Ba2Ca2As2O (I4/mmm, tetragonal) by r2SCAN+rVV10 -> hole effective mass (harmonic mean over directions) 0.294 m0
AlHCl4 (C2/c, monoclinic) by HSE06 -> theoretical minimum direct energy gap 6.76 eV, theoretical Eg (with SOC) 6.75 eV